## VN(100) grown on SrSn2As2(0001)
r2SCAN+rVV10 results
work of separation: 0.561 J/m²
shortest distance across: 2.80 Å
contact potential: -0.0466 eV